Computed values

amorphous Al61Nb39 oxide | r2SCAN+rVV10 (remark: a learned potential made the glass) | average Z*(Al) 3.10 e | average Z*(Nb) 5.40 e | average Z*(O) -2.11 e
In0.54Sn0.4Si0.06Ox glass | r2SCAN+rVV10 (remark: a learned potential made the glass) | average Z*(In) 3.34 e | average Z*(O) -2.09 e | average Z*(Si) 3.34 e | average Z*(Sn) 4.03 e
Te0.52Sb0.34P0.14 glass | r2SCAN+rVV10 (remark: a learned potential made the glass) | average Z*(P) -0.44 e | average Z*(Sb) 3.30 e | average Z*(Te) -2.05 e
Sn0.51Zn0.18In0.17Ga0.14Ox glass | r2SCAN+rVV10 (remark: a learned potential made the glass) | average Z*(Ga) 3.04 e | average Z*(In) 3.35 e | average Z*(O) -2.08 e | average Z*(Sn) 4.04 e | average Z*(Zn) 2.19 e
silicon oxynitride glass (SiO0.332N1.112) | r2SCAN+rVV10 (remark: a learned potential made the glass) | average Z*(N) -2.35 e | average Z*(O) -2.01 e | average Z*(Si) 3.28 e
amorphous In93Zn7 oxide | r2SCAN+rVV10 (remark: a learned potential made the glass) | average Z*(In) 3.25 e | average Z*(O) -2.16 e | average Z*(Zn) 2.14 e
Se0.48Te0.29Ge0.23 glass | r2SCAN+rVV10 (remark: a learned potential made the glass) | average Z*(Ge) 2.48 e | average Z*(Se) -1.36 e | average Z*(Te) 0.28 e
amorphous In51Zn22Sn18Hf9 oxide | r2SCAN+rVV10 (remark: a learned potential made the glass) | average Z*(Hf) 4.88 e | average Z*(In) 3.29 e | average Z*(O) -2.18 e | average Z*(Sn) 4.06 e | average Z*(Zn) 2.18 e